DFT results

With PET-OMat-S (machine-learned potential), we obtain for KBeN (potassium beryllium nitride) (space group Cmce, No. 64) (remark: doubtful: it relaxed to a cell whose proportions differ from the given one's by over 8%) a softest optical mode frequency at q = 0 (negative if unstable) of 33.56 1/cm.

With DFT-PBEsol, we obtain for the Ba-Pd-Cd-Ga compound BaPdCdGa (space group R3m, No. 160) (+2% uniaxial deformation along [0001], cell otherwise fixed) a softest optical mode frequency at q = 0 (negative if unstable) of 61.22 1/cm.

Calculations on MgInSnPb (space group P4mm) with SevenNet-l3i5 (machine-learned potential) (remark: doubtful: it relaxed to a cell whose proportions differ from the given one's by over 8%) yield a softest optical mode frequency at q = 0 (negative if unstable) of 28.49 1/cm.

Calculations on YScCO (space group P6₃mc, No. 186) with DFT-r2SCAN yield a softest optical mode frequency at q = 0 (negative if unstable) of 79.81 1/cm, a mean high-frequency relative permittivity of 7.665 and a polarization-averaged long-wavelength refractive index of 2.768.